Within PBEsol, the Na-Ag-Tl compound Na₄AgTl₃ in P-4m2, no. 115 is found to have a volume of the unit cell of 196.2 Å³, a number of atoms in the cell of 8 and a volume per atom of 24.53 Å³.
NaGeSb in R3m, no. 160 was studied in MS2, where its cell volume V (hexagonal axes) equals 247.0 Å³, its number of atoms in the cell equals 9 and its volume per atom equals 27.44 Å³.
Within optPBE-vdW, the Pt-Pd-Cd compound PtPdCd in C2/m, no. 12 is found to have a volume of the unit cell (12 atoms) of 204.4 Å³ and a volume per atom of 17.04 Å³.
Within r2SCAN, Hf5SnN8 in F-43m is found to have a conventional cell volume of 740.2 Å³, a number of formula units Z of 4 and a volume per atom of 13.22 Å³.